Calculated properties

Compound & Symmetry & Theory & Result \\
\hline
W3V3Nb2 & Cmmm & HISS & volume of the unit cell 244.9 Å³; number of atoms in the cell 16 \\
thorium nitride iodide & Pmmn & r2SCAN+rVV10 & volume of the unit cell (6 atoms) 180.4 Å³; volume per atom 30.07 Å³ \\
AgAuBa & C2/m & r²SCAN & volume of the unit cell (Z = 4) 346.2 Å³ \\
Zn15Ge & P-6m2 & r2SCAN+rVV10 & volume of the unit cell (Z = 1) 234.1 Å³; volume per atom 14.63 Å³ \\